Calculated properties

We ran GGA-PBEsol on B2NP (Pmc21) ((100) in-plane biaxial strain of -2.4%) and found that its computed minimum direct band gap is 0.582 eV. We ran DD-RSH-CAM on HgZn3Se4 (R3m) (in the HgZn3S4 lattice) and found that its computed minimum direct band gap is 1.945 eV. We ran M11 on Pb2MgSSe2 (Imm2) (+0.75% uniaxial strain parallel to [100]) and found that its computed minimum direct band gap is 5.976 eV. When Ga7AlS8 (P3m1) (uniaxial strain ∥ [11-20]: +1%, transverse dimensions constant) is calculated with DD-RSH-CAM, the computed minimum direct band gap is 3.144 eV. We ran HSE on LaBiO4 (I41/a) and found that its computed minimum direct band gap is 2.757 eV. We ran HSE on PbYAgS2Se (Cmcm) (in the BaYAgS2Se lattice) and found that its computed minimum direct band gap is 2.172 eV. When Mg6ZrTe8 (Fm-3m) is calculated with TASK, the computed minimum direct band gap is 1.710 eV. When SnZnHg4Se4Te2 (Cm) (at p = 4 GPa) is calculated with PBE0, the computed minimum direct band gap is 1.961 eV. We ran GGA-PBEsol on Ga2Sc4N3P3 (P3m1) (remark: doubtful: the gap is so narrow that the bands may be crossed or inverted) and found that its computed minimum direct band gap is 0.132 eV. When C4F12P2 (P-1) is calculated with DD-PBE0, the computed minimum direct band gap is 7.718 eV. When Bi3InS6 (R3m) (+3% biaxial strain in the (0001) plane) is calculated with DD-RSH-CAM+SOC, the computed minimum direct band gap is 0.719 eV. When CuTePSe (R3m) (in the CuTeAsSe lattice) is calculated with HSE, the computed minimum direct band gap is 0.331 eV. When krypton (Fm-3m) is calculated with HSE03, the computed minimum direct band gap is 8.367 eV. Measurements on Kr (solid, Fm-3m) find a band gap of 11.7 eV. We ran HSE06+D3 on C3H5NTe2 (P-1) and found that its computed minimum direct band gap is 2.877 eV. We ran mBJ on SrCa2Se3 (P-3m1) and found that its computed minimum direct band gap is 3.669 eV. When Mg2InSbN4 (Pmn21) is calculated with evGW@r2SCAN, the computed minimum direct band gap is 2.439 eV.